Calculated properties

Within r2SCAN meta-GGA, AgLaSe4Sr2 [P2/m, no. 10] (using the NaSr2LaSe4 cell parameters) is found to have a mean nearest-neighbour distance of 3.041 Å and an average distance from the Ag site to its 6 nearest neighbors of 3.062 Å. Within DFT (PBEsol), the Au4GeZn (010) surface [Fddd, no. 70] (d_slab = 4.5 Å) is found to have a mean nearest-neighbour distance of 2.667 Å, a film thickness measured between the outermost atomic centers of 2.441 Å and a minimum distance between any two atoms of 2.639 Å. Within r2SCAN meta-GGA, the (010) surface of NbMo5 [C2/m] (8.9 Å film) is found to have a mean nearest-neighbour distance of 2.660 Å, a film thickness measured between the outermost atomic centers of 6.810 Å and a minimum distance between any two atoms of 2.643 Å. Within r2SCAN meta-GGA, cubic PZO is found to have a mean nearest-neighbour distance of 2.253 Å, a lattice parameter along the a axis of 4.161 Å and an average distance from the Zr site to its 6 nearest neighbors of 2.081 Å. Measurements on it find a = 4.15 Å (cubic, 573 K). The (001) surface of BaAg2HfSe4 [I222] (12.8 Å film) was studied in r2SCAN meta-GGA, where its mean nearest-neighbour distance equals 2.636 Å, its film thickness measured between the outermost atomic centers equals 11.55 Å and its minimum distance between any two atoms equals 2.502 Å. AsAu3Te4 [I-42m, no. 121] (using the Cu3AsTe4 cell parameters) was studied in r2SCAN meta-GGA, where its mean nearest-neighbour distance equals 2.580 Å and its average distance from the Au site to its 4 nearest neighbors equals 2.584 Å. A (111) film of CoPt3 (about 11 Å thick, with Zn for the outermost Co) was studied in DFT (PBEsol), where its mean nearest-neighbour distance equals 2.671 Å, its thickness d from the bottommost to the topmost atom equals 9.091 Å and its minimum distance d_min from a substitution site to any atom in the rest of the slab equals 2.712 Å. YGeTaO6 [P-31c] (on the lattice of YTiTaO6) was studied in r2SCAN meta-GGA, where its mean nearest-neighbour distance equals 1.971 Å and its average distance from the Ge site to its 6 nearest neighbors equals 1.916 Å.